First-principles data

Sn₂Ge₂Se₃Te (Pm) | DFT (LDA) | volume of the conventional unit cell (8 atoms): 195.4 Å³
Ba2Mg3Ga2 (C2/m) | DFT (r2SCAN) | volume of the conventional unit cell: 416.8 Å³ | number of formula units Z: 2 | volume per atom: 29.77 Å³
Ca₂ScC₃ (Immm) | MS1 | volume of the conventional unit cell (Z = 2): 208.7 Å³
TaNb₂PO₁₀ (Pm) | vdW-DF-C09 | volume of the conventional unit cell (14 atoms): 182.1 Å³
W₃Cr (Pm3̄n) | DFT (PBE) | volume of the conventional unit cell: 121.9 Å³ | number of atoms in the cell: 8
Mg₂NiO₃ (P3̄m1) | DFT (PBEsol) | volume of the conventional unit cell: 55.09 Å³ | number of formula units Z: 1 | volume per atom: 9.182 Å³
SnCSi₂O₈ (Pmmm) | DFT (PBE) | volume of the conventional unit cell: 104.0 Å³ | number of formula units Z: 1 | volume per atom: 8.663 Å³
Bi₃AlO (Pm3̄m) | DFT (r2SCAN) | volume of the conventional unit cell: 120.4 Å³ | number of atoms in the cell: 5
Na2In2GeSe6 (Cc) | revTPSS | volume of the conventional unit cell (Z = 4): 1301 Å³ | volume per atom: 29.56 Å³
Sr3Zn (Pnma) | DFT (r2SCAN) | volume of the conventional unit cell (Z = 4): 696.0 Å³
ZrSSe (P63mc) | PBE+D3(BJ) | volume of the conventional unit cell (Z = 2): 137.7 Å³ | volume per atom: 22.95 Å³
Ba3CrO5 (I4/mcm) | r²SCAN+U+rVV10 | volume of the conventional unit cell (Z = 4): 611.6 Å³ | volume per atom: 16.99 Å³
YVB₃C (Pbam) | DFT (PBE) | volume of the conventional unit cell (Z = 4): 231.4 Å³
LaPt₂Sn₂ (P4/nmm) | DFT (r2SCAN) | volume of the conventional unit cell: 227.5 Å³ | number of atoms in the cell: 10 | volume per atom: 22.75 Å³
Mg3Nb4O12F2 (C2/c) | DFT (r2SCAN) | volume of the conventional unit cell: 958.4 Å³ | number of atoms in the cell: 84 | volume per atom: 11.41 Å³
Nb₃Mo₃Al₂ (Pmm2) | DFT (LDA) | volume of the conventional unit cell (Z = 1): 125.0 Å³
powellite (CaMoO₄) | MACE-MPA-0 (machine-learned potential) | volume of the conventional unit cell (24 atoms): 330.9 Å³
Y₃Sc₂Al₂N₇ (I4/mmm) | DFT (r2SCAN) | volume of the conventional unit cell (28 atoms): 344.2 Å³ | volume per atom: 12.29 Å³
Ga3PSb2 (P3m1) | DFT (r2SCAN) | volume of the conventional unit cell (6 atoms): 155.4 Å³
Sr2AsH (P21/c) | r²SCAN+rVV10 | volume of the conventional unit cell (Z = 4): 411.5 Å³ | volume per atom: 25.72 Å³
Hf₂Pd (I4/mmm) | r²SCAN-L | volume of the conventional unit cell: 116.2 Å³ | number of atoms in the cell: 6
BaSn₂VF₈ (P1̄) | r²SCAN+U | volume of the conventional unit cell: 196.2 Å³ | number of atoms in the cell: 12
Au2TeSe (Cmc21) | PET-MAD-S 1.6 (machine-learned potential) | volume of the conventional unit cell (16 atoms): 424.4 Å³ | volume per atom: 26.52 Å³
La₂AlZn (Cmmm) | hybrid DFT (HSE06) | volume of the conventional unit cell: 219.0 Å³ | number of formula units Z: 2